Calculations on amorphous Ge40S21Te21Se18 with r2SCAN+rVV10 (remark: a learned potential made the glass) yield a vibrational entropy S_vib at 300 K of 4.69 k_B per atom and a zero-point energy of 29.3 meV atom⁻¹.

With r2SCAN meta-GGA, we obtain for iridium zirconium germanide (Ir₂ZrGe) (space group Cmcm) a distance to the convex hull of 97 meV atom⁻¹, a cohesive energy of 6.70 eV atom⁻¹, a DOS at the Fermi level of 0.62 per eV per atom, an unrenormalised electronic heat capacity coefficient of 5.84 mJ/(mol K²), a theoretical density of 14.03 g/cm^3 and a formation energy per atom including spin-orbit coupling of -0.731 eV atom⁻¹.

With r2SCAN meta-GGA, we obtain for intermetallic Mg₃Ga₂Sn (space group P4/mmm) a distance to the convex hull of 102 meV atom⁻¹, a cohesive energy of 2.45 eV atom⁻¹, a DOS at the Fermi level of 0.35 per eV per atom, an unrenormalised electronic heat capacity coefficient of 4.98 mJ/(mol K²), a theoretical density of 4.52 g/cm^3 and a formation energy per atom including spin-orbit coupling of -0.102 eV atom⁻¹.

With PBEsol+DMFT, we obtain for vanadium chromium arsenide (VCrAs₂) (space group Pmc2₁) a coefficient of the T-linear term in the electronic heat capacity of 12.668 mJ/(mol K²).

With r2SCAN meta-GGA, we obtain for intermetallic GaSn (space group Pmmn) a distance to the convex hull of 197 meV atom⁻¹, a cohesive energy of 2.85 eV atom⁻¹, a DOS at the Fermi level of 0.41 per eV per atom, an unrenormalised electronic heat capacity coefficient of 1.94 mJ/(mol K²), a theoretical density of 6.69 g/cm^3 and a formation energy per atom including spin-orbit coupling of 0.201 eV atom⁻¹.

Calculations on palladium platinum arsenide (Pd₃PtAs₈) (space group R3̄) with r2SCAN meta-GGA yield a distance to the convex hull of 0.0 meV atom⁻¹, a cohesive energy of 3.82 eV atom⁻¹, a DOS at the Fermi level of 0.08 per eV per atom, an unrenormalised electronic heat capacity coefficient of 2.3 mJ/(mol K²), a theoretical density of 8.46 g/cm^3 and a formation energy per atom including spin-orbit coupling of -0.405 eV atom⁻¹.

With r2SCAN+rVV10, we obtain for barium palladium bismuth antimonide (BaPdBiSb) (space group Cmcm) a distance to the convex hull of 17 meV atom⁻¹, a cohesive energy of 3.84 eV atom⁻¹, a DOS at the Fermi level of 0.31 per eV per atom, an unrenormalised electronic heat capacity coefficient of 2.92 mJ/(mol K²), a theoretical density of 8.17 g/cm^3 and a formation energy per atom including spin-orbit coupling of -0.822 eV atom⁻¹.

With r2SCAN+rVV10, we obtain for potassium palladium phosphide (K₂PdP₂) (space group Cmcm) a lattice vibrational entropy at 50 K of 26.0 J/(mol K), a lattice vibrational entropy at 100 K of 70.5 J/(mol K), a lattice vibrational entropy at 200 K of 137.5 J/(mol K), a lattice vibrational entropy at 298 K of 182.0 J/(mol K), a lattice vibrational entropy at 600 K of 266.0 J/(mol K) and a lattice vibrational entropy at 1000 K of 329.0 J/(mol K).

Calculations on Cr2MnB2 (space group P4/mbm) with r2SCAN meta-GGA yield a distance to the convex hull of 10 meV atom⁻¹, a cohesive energy of 4.86 eV atom⁻¹, a DOS at the Fermi level of 0.31 per eV per atom, an unrenormalised electronic heat capacity coefficient of 3.70 mJ/(mol K²) and a theoretical density of 6.68 g/cm^3.

With r2SCAN meta-GGA, we obtain for Cs₂IrTe₃O₁₂ (space group C2/m) a molar heat capacity at constant volume at 50 K of 76 J/(mol K), a molar heat capacity at constant volume at 100 K of 158 J/(mol K), a molar heat capacity at constant volume at 200 K of 275 J/(mol K), a molar heat capacity at constant volume at 298 K of 344 J/(mol K), a molar heat capacity at constant volume at 600 K of 416 J/(mol K) and a molar heat capacity at constant volume at 1000 K of 436 J/(mol K).

With r2SCAN meta-GGA, we obtain for strontium copper oxide (SrCu₇O₁₂) (space group Im3̄) a distance to the convex hull of 58 meV atom⁻¹, a cohesive energy of 4.00 eV atom⁻¹, a DOS at the Fermi level of 0.40 per eV per atom, an unrenormalised electronic heat capacity coefficient of 19.0 mJ/(mol K²) and a theoretical density of 6.29 g/cm^3.

With PBEsol+DMFT, we obtain for intermetallic FeZn₂ (001) (space group I4₁/amd) (5.4 Å thick layer) a coefficient of the T-linear term in the electronic heat capacity of 80.73 mJ/(mol K²).

Calculations on BeGeSb₂ (space group I4̄2d) with r2SCAN+rVV10 yield a molar heat capacity at constant volume at 50 K of 29.6 J/(mol K), a molar heat capacity at constant volume at 100 K of 54.4 J/(mol K), a molar heat capacity at constant volume at 200 K of 78.0 J/(mol K), a molar heat capacity at constant volume at 298 K of 87.6 J/(mol K), a molar heat capacity at constant volume at 600 K of 96.4 J/(mol K) and a molar heat capacity at constant volume at 1000 K of 98.4 J/(mol K).

Calculations on intermetallic Ca₂Mg₃Cu (space group P6₃/mmc) with r2SCAN meta-GGA yield a distance to the convex hull of 56 meV atom⁻¹, a cohesive energy of 2.27 eV atom⁻¹, a DOS at the Fermi level of 0.65 per eV per atom, an unrenormalised electronic heat capacity coefficient of 9.18 mJ/(mol K²) and a theoretical density of 2.40 g/cm^3.

With PBEsol+DMFT, we obtain for intermetallic RuSn (space group Pm3̄m) a coefficient of the T-linear term in the electronic heat capacity of 0.962 mJ/(mol K²).

With r2SCAN meta-GGA, we obtain for Pt₃O₄ (platinum(II,IV) oxide) (space group Pm3̄n) a distance to the convex hull of 0.0 meV atom⁻¹, a cohesive energy of 4.63 eV atom⁻¹, a DOS at the Fermi level of 0.61 per eV per atom, an unrenormalised electronic heat capacity coefficient of 10.01 mJ/(mol K²), a theoretical density of 12.32 g/cm^3 and a formation energy per atom including spin-orbit coupling of -0.592 eV atom⁻¹. As measured, Pt3O4 (cubic) has a density of 12.3 g/cm³. As measured, Pt3O4 (phase not stated) has a formation enthalpy of -0.242 eV/atom (298 K).